With r2SCAN meta-GGA, we obtain for CuF₄Zn in #15 a constant-volume heat capacity (Cv, 50 K) of 26.4 J/(mol K), a constant-volume heat capacity (Cv, 100 K) of 64.2 J/(mol K), a constant-volume heat capacity (Cv, 200 K) of 108.6 J/(mol K), a constant-volume heat capacity (Cv, 298 K) of 127.8 J/(mol K), a constant-volume heat capacity (Cv, 600 K) of 143.4 J/(mol K) and a constant-volume heat capacity (Cv, 1000 K) of 147.6 J/(mol K).
With r2SCAN meta-GGA, we obtain for BaCuErS₃ in #63 a constant-volume heat capacity (Cv, 50 K) of 47.4 J/(mol K), a constant-volume heat capacity (Cv, 100 K) of 93.6 J/(mol K), a constant-volume heat capacity (Cv, 200 K) of 129.6 J/(mol K), a constant-volume heat capacity (Cv, 298 K) of 139.8 J/(mol K), a constant-volume heat capacity (Cv, 600 K) of 147.0 J/(mol K) and a constant-volume heat capacity (Cv, 1000 K) of 148.8 J/(mol K).
Calculations on CdTe₂Zn in #115 with r2SCAN+rVV10 yield a constant-volume heat capacity (Cv, 50 K) of 47.6 J/(mol K), a constant-volume heat capacity (Cv, 100 K) of 78.0 J/(mol K), a constant-volume heat capacity (Cv, 200 K) of 93.2 J/(mol K), a constant-volume heat capacity (Cv, 298 K) of 96.8 J/(mol K), a constant-volume heat capacity (Cv, 600 K) of 99.2 J/(mol K) and a constant-volume heat capacity (Cv, 1000 K) of 99.6 J/(mol K).
With r2SCAN meta-GGA, we obtain for thenardite-type Ag₂O₄S a constant-volume heat capacity (Cv, 50 K) of 53.2 J/(mol K), a constant-volume heat capacity (Cv, 100 K) of 81.9 J/(mol K), a constant-volume heat capacity (Cv, 200 K) of 109.2 J/(mol K), a constant-volume heat capacity (Cv, 298 K) of 127.4 J/(mol K), a constant-volume heat capacity (Cv, 600 K) of 155.4 J/(mol K) and a constant-volume heat capacity (Cv, 1000 K) of 166.6 J/(mol K). In experiments on Ag2O4S (Fddd), the heat capacity is 31.4 cal/(mol K) (298 K).
With r2SCAN meta-GGA, we obtain for L12 Pd₃Ti in #221 a constant-volume heat capacity (Cv, 50 K) of 27.6 J/(mol K), a constant-volume heat capacity (Cv, 100 K) of 66.4 J/(mol K), a constant-volume heat capacity (Cv, 200 K) of 89.2 J/(mol K), a constant-volume heat capacity (Cv, 298 K) of 94.8 J/(mol K), a constant-volume heat capacity (Cv, 600 K) of 98.4 J/(mol K) and a constant-volume heat capacity (Cv, 1000 K) of 99.2 J/(mol K).
With r2SCAN meta-GGA, we obtain for CoGa₈Y₂ in #123 a constant-volume heat capacity (Cv, 50 K) of 94 J/(mol K), a constant-volume heat capacity (Cv, 100 K) of 190 J/(mol K), a constant-volume heat capacity (Cv, 200 K) of 248 J/(mol K), a constant-volume heat capacity (Cv, 298 K) of 262 J/(mol K), a constant-volume heat capacity (Cv, 600 K) of 271 J/(mol K) and a constant-volume heat capacity (Cv, 1000 K) of 273 J/(mol K).
Calculations on KOTl in #12 with r2SCAN+rVV10 yield a constant-volume heat capacity (Cv, 50 K) of 27.6 J/(mol K), a constant-volume heat capacity (Cv, 100 K) of 48.0 J/(mol K), a constant-volume heat capacity (Cv, 200 K) of 64.5 J/(mol K), a constant-volume heat capacity (Cv, 298 K) of 69.6 J/(mol K), a constant-volume heat capacity (Cv, 600 K) of 73.5 J/(mol K) and a constant-volume heat capacity (Cv, 1000 K) of 74.4 J/(mol K).
With r2SCAN+rVV10, we obtain for As₃Ba₂Cd₂ in #12 a constant-volume heat capacity (Cv, 50 K) of 85.4 J/(mol K), a constant-volume heat capacity (Cv, 100 K) of 139.3 J/(mol K), a constant-volume heat capacity (Cv, 200 K) of 164.5 J/(mol K), a constant-volume heat capacity (Cv, 298 K) of 170.1 J/(mol K), a constant-volume heat capacity (Cv, 600 K) of 173.6 J/(mol K) and a constant-volume heat capacity (Cv, 1000 K) of 174.3 J/(mol K).
With r2SCAN+rVV10, we obtain for Sr5SnSe6 in C2/m a constant-volume heat capacity (Cv, 50 K) of 138 J/(mol K), a constant-volume heat capacity (Cv, 100 K) of 238 J/(mol K), a constant-volume heat capacity (Cv, 200 K) of 282 J/(mol K), a constant-volume heat capacity (Cv, 298 K) of 292 J/(mol K), a constant-volume heat capacity (Cv, 600 K) of 298 J/(mol K) and a constant-volume heat capacity (Cv, 1000 K) of 299 J/(mol K).
Calculations on SrZnVF6 in P312 with r2SCAN+U yield a constant-volume heat capacity (Cv, 50 K) of 43.2 J/(mol K), a constant-volume heat capacity (Cv, 100 K) of 101.7 J/(mol K), a constant-volume heat capacity (Cv, 200 K) of 169.2 J/(mol K), a constant-volume heat capacity (Cv, 298 K) of 195.3 J/(mol K), a constant-volume heat capacity (Cv, 600 K) of 216.9 J/(mol K) and a constant-volume heat capacity (Cv, 1000 K) of 221.4 J/(mol K).
With r2SCAN meta-GGA, we obtain for AlBi₂Li₃ in #72 a constant-volume heat capacity (Cv, 50 K) of 54.0 J/(mol K), a constant-volume heat capacity (Cv, 100 K) of 91.8 J/(mol K), a constant-volume heat capacity (Cv, 200 K) of 127.8 J/(mol K), a constant-volume heat capacity (Cv, 298 K) of 138.6 J/(mol K), a constant-volume heat capacity (Cv, 600 K) of 147.0 J/(mol K) and a constant-volume heat capacity (Cv, 1000 K) of 148.8 J/(mol K).
Calculations on scheelite-type H₄NO₄Tc with r2SCAN+rVV10 yield a constant-volume heat capacity (Cv, 50 K) of 35 J/(mol K), a constant-volume heat capacity (Cv, 100 K) of 71 J/(mol K), a constant-volume heat capacity (Cv, 200 K) of 114 J/(mol K), a constant-volume heat capacity (Cv, 298 K) of 136 J/(mol K), a constant-volume heat capacity (Cv, 600 K) of 175 J/(mol K) and a constant-volume heat capacity (Cv, 1000 K) of 203 J/(mol K).
Calculations on Ba₂NbO₆Tl in #87 with r2SCAN meta-GGA yield a constant-volume heat capacity (Cv, 50 K) of 58 J/(mol K), a constant-volume heat capacity (Cv, 100 K) of 119 J/(mol K), a constant-volume heat capacity (Cv, 200 K) of 183 J/(mol K), a constant-volume heat capacity (Cv, 298 K) of 211 J/(mol K), a constant-volume heat capacity (Cv, 600 K) of 238 J/(mol K) and a constant-volume heat capacity (Cv, 1000 K) of 245 J/(mol K).
Calculations on Bi₃FO₄ in #13 with r2SCAN meta-GGA yield a constant-volume heat capacity (Cv, 50 K) of 57.6 J/(mol K), a constant-volume heat capacity (Cv, 100 K) of 103.2 J/(mol K), a constant-volume heat capacity (Cv, 200 K) of 148.8 J/(mol K), a constant-volume heat capacity (Cv, 298 K) of 170.4 J/(mol K), a constant-volume heat capacity (Cv, 600 K) of 191.2 J/(mol K) and a constant-volume heat capacity (Cv, 1000 K) of 196.0 J/(mol K).
Calculations on brannerite-type ZnV2O6 in C2/m with r2SCAN meta-GGA yield a constant-volume heat capacity (Cv, 50 K) of 26.1 J/(mol K), a constant-volume heat capacity (Cv, 100 K) of 69.3 J/(mol K), a constant-volume heat capacity (Cv, 200 K) of 130.5 J/(mol K), a constant-volume heat capacity (Cv, 298 K) of 163.8 J/(mol K), a constant-volume heat capacity (Cv, 600 K) of 203.4 J/(mol K) and a constant-volume heat capacity (Cv, 1000 K) of 216.0 J/(mol K).
Calculations on Ba₃Ga₂N₄ in #52 with r2SCAN meta-GGA yield a constant-volume heat capacity (Cv, 50 K) of 58.5 J/(mol K), a constant-volume heat capacity (Cv, 100 K) of 108.9 J/(mol K), a constant-volume heat capacity (Cv, 200 K) of 164.7 J/(mol K), a constant-volume heat capacity (Cv, 298 K) of 190.8 J/(mol K), a constant-volume heat capacity (Cv, 600 K) of 214.2 J/(mol K) and a constant-volume heat capacity (Cv, 1000 K) of 220.5 J/(mol K).
With r2SCAN meta-GGA, we obtain for LuSn2 in Cmcm a constant-volume heat capacity (Cv, 50 K) of 39.9 J/(mol K), a constant-volume heat capacity (Cv, 100 K) of 62.4 J/(mol K), a constant-volume heat capacity (Cv, 200 K) of 71.4 J/(mol K), a constant-volume heat capacity (Cv, 298 K) of 73.2 J/(mol K), a constant-volume heat capacity (Cv, 600 K) of 74.4 J/(mol K) and a constant-volume heat capacity (Cv, 1000 K) of 74.7 J/(mol K).
With r2SCAN+rVV10, we obtain for K2PdCl4 in P4/mmm a constant-volume heat capacity (Cv, 50 K) of 64.4 J/(mol K), a constant-volume heat capacity (Cv, 100 K) of 117.6 J/(mol K), a constant-volume heat capacity (Cv, 200 K) of 154.7 J/(mol K), a constant-volume heat capacity (Cv, 298 K) of 164.5 J/(mol K), a constant-volume heat capacity (Cv, 600 K) of 172.2 J/(mol K) and a constant-volume heat capacity (Cv, 1000 K) of 173.6 J/(mol K).
Calculations on GaSiO3 in P-31m with r2SCAN meta-GGA yield a constant-volume heat capacity (Cv, 50 K) of 6.0 J/(mol K), a constant-volume heat capacity (Cv, 100 K) of 22.0 J/(mol K), a constant-volume heat capacity (Cv, 200 K) of 55.0 J/(mol K), a constant-volume heat capacity (Cv, 298 K) of 79.5 J/(mol K), a constant-volume heat capacity (Cv, 600 K) of 109.5 J/(mol K) and a constant-volume heat capacity (Cv, 1000 K) of 118.5 J/(mol K).
With r2SCAN meta-GGA, we obtain for Ga₇S₁₀ in #155 a constant-volume heat capacity (Cv, 50 K) of 95 J/(mol K), a constant-volume heat capacity (Cv, 100 K) of 206 J/(mol K), a constant-volume heat capacity (Cv, 200 K) of 332 J/(mol K), a constant-volume heat capacity (Cv, 298 K) of 376 J/(mol K), a constant-volume heat capacity (Cv, 600 K) of 411 J/(mol K) and a constant-volume heat capacity (Cv, 1000 K) of 420 J/(mol K).
With r2SCAN meta-GGA, we obtain for Br₃CLiN₂Sr₂ in #227 a constant-volume heat capacity (Cv, 50 K) of 79.2 J/(mol K), a constant-volume heat capacity (Cv, 100 K) of 135.0 J/(mol K), a constant-volume heat capacity (Cv, 200 K) of 174.6 J/(mol K), a constant-volume heat capacity (Cv, 298 K) of 189.9 J/(mol K), a constant-volume heat capacity (Cv, 600 K) of 207.0 J/(mol K) and a constant-volume heat capacity (Cv, 1000 K) of 216.0 J/(mol K).
Calculations on HfS₅SeZr in #6 with r2SCAN+rVV10 yield a constant-volume heat capacity (Cv, 50 K) of 41.6 J/(mol K), a constant-volume heat capacity (Cv, 100 K) of 100.8 J/(mol K), a constant-volume heat capacity (Cv, 200 K) of 159.2 J/(mol K), a constant-volume heat capacity (Cv, 298 K) of 178.4 J/(mol K), a constant-volume heat capacity (Cv, 600 K) of 193.6 J/(mol K) and a constant-volume heat capacity (Cv, 1000 K) of 197.6 J/(mol K).
With r2SCAN meta-GGA, we obtain for Y2AgAuO4 in P-6m2 a constant-volume heat capacity (Cv, 50 K) of 50.4 J/(mol K), a constant-volume heat capacity (Cv, 100 K) of 87.2 J/(mol K), a constant-volume heat capacity (Cv, 200 K) of 139.2 J/(mol K), a constant-volume heat capacity (Cv, 298 K) of 165.6 J/(mol K), a constant-volume heat capacity (Cv, 600 K) of 189.6 J/(mol K) and a constant-volume heat capacity (Cv, 1000 K) of 196.0 J/(mol K).
With r2SCAN meta-GGA, we obtain for AgPS₂ in #148 a constant-volume heat capacity (Cv, 50 K) of 32.0 J/(mol K), a constant-volume heat capacity (Cv, 100 K) of 56.4 J/(mol K), a constant-volume heat capacity (Cv, 200 K) of 80.0 J/(mol K), a constant-volume heat capacity (Cv, 298 K) of 89.2 J/(mol K), a constant-volume heat capacity (Cv, 600 K) of 96.8 J/(mol K) and a constant-volume heat capacity (Cv, 1000 K) of 98.8 J/(mol K).